Simulation summary

Li$_{2}$NbBiO$_{6}$ (space group R3); PBE; cell volume (hexagonal axes) 374.8 Å³; number of formula units Z 3
ZrPd$_{2}$Au (space group I4/mmm); PBE; cell volume 136.5 Å³; number of atoms in the cell 8; volume per atom 17.06 Å³
VMnAlB2 (space group Amm2); SevenNet-0 (machine-learned potential); cell volume 96.64 Å³; number of atoms in the cell 10
LiSr2Cu3Se4 (space group P21/m); r²SCAN+rVV10; cell volume (Z = 2) 407.6 Å³
TlNbOCl$_{4}$ (space group Pbca); r²SCAN+rVV10; cell volume (Z = 8) 1448 Å³
CsCaAs (space group P4/nmm); r2SCAN; cell volume (6 atoms) 223.3 Å³
LiMg$_{2}$GaS$_{4}$ (space group I-42m); SevenNet-0 (machine-learned potential); cell volume 349.4 Å³; number of atoms in the cell 16
Sc3BeN (space group Pm-3m); r²SCAN+rVV10; cell volume (5 atoms) 81.95 Å³
LiCuFe4O8 (space group C2/m); r2SCAN; cell volume 281.1 Å³; number of atoms in the cell 28
WTi$_{2}$SiC$_{4}$ (space group P3m1); r2SCAN; cell volume (8 atoms) 98.65 Å³
InNaO (space group P-42m); PBEsol; cell volume 257.3 Å³; number of atoms in the cell 12
TiTa7 (space group P4/mmm); PBEsol; cell volume 140.1 Å³; number of formula units Z 1